Simulation summary

| crystal | symmetry | theory | cell volume (16 atoms) [Å³] |
|---|---|---|---|
| quaternary Heusler CrFeCoGe | F-43m | DFT-PBEsol | 179.1 |